DFT results

AlCa2GaLa2S8 (Pm); WC; electron effective mass: 0.53 electron masses
Im-3m Na(110) on P63/mmc NiAs(10-10); r2SCAN+rVV10; work of separation: 1.49 J/m²; shortest distance across: 2.80 Å; contact potential: -2.14 eV
ordered Mg0.5Zn0.5O (P3m1); B3LYP (remark: without LO-TO splitting); highest zone-center phonon: 541 cm⁻¹
Zr4SnGe (Imma); DFT (r2SCAN); density of states within about 0.4 eV of the Fermi level: 0.732 states/eV per atom
SrHBr (P4/nmm), holes; HSE06 with spin–orbit coupling; highest power factor over relaxation time (300 K): 16 ×10¹⁰ W/(m K² s); highest power factor over relaxation time (600 K): 36 ×10¹⁰ W/(m K² s); highest power factor over relaxation time (900 K): 51 ×10¹⁰ W/(m K² s)
ordered CdTe0.875Se0.125 (F-43m); GW (G₀W₀@r2SCAN); computed band gap: 1.60 eV
orthorhombic gadolinium fluoride; DFT (r2SCAN); shear modulus: 54.7 GPa; Young's modulus: 143 GPa; Poisson ratio: 0.31; density: 7.08 g/cm³; hydrostatic bulk modulus: 123 GPa; universal anisotropy index: 0.42; vs measured: density = 7.047 g/cm³ (orthorhombic YF3 type, X-ray density, X-ray diffraction)
AlCoFe14 (0 0 1) surface (Cmmm), terminated by Fe2CoAl over 4 Fe; DFT (r2SCAN); work function: 4.73 eV
V2MoAl (Ama2); optPBE-vdW; volume: 14.4 Å³ per atom
GaAl2B2P5 (R3m); DFT (PBEsol); lowest optical phonon at the zone centre (negative if imaginary): 68.61 cm⁻¹
ordered Hf0.5Zr0.5Fe (P4/mmm); DFT (r2SCAN); interband ε2 (0.5 eV): 34; interband ε2 (0.75 eV): 39; interband ε2 (1 eV): 40; interband ε2 (1.25 eV): 33; interband ε2 (1.5 eV): 26; interband ε2 (2 eV): 22
Ba6FGe2N (P2_1/c); r2SCAN with spin–orbit coupling (remark: The undoped crystal's own electrons and holes change the coefficient by 10 μV/K or more up to 10¹⁸ per cm³ at 600 K and up to 10¹⁹ at 900 K, and the second set's often at heavier doping and lower temperature too. Those values hang on the gap, and on giving electrons and holes the same relaxation time. r2SCAN usually makes a gap too narrow. HSE06 gives these bands a gap of 0.78 eV); undoped Seebeck coefficient (300 K): -140 μV/K; undoped Seebeck coefficient (600 K): -40 μV/K; undoped Seebeck coefficient (900 K): -20 μV/K